Calculated properties

Q: What does r²SCAN+rVV10 give for K3CeAc2S6 [C2/m, #12]?
A: The mean electron mass is 13.00 m_e.